Computed values

compound & space group & theory & c$_v$ at 298 K [kJ/(kg K)] \\
\hline
Ge$_2$TeS$_2$ & Cc & r2SCAN+rVV10 & 0.341 \\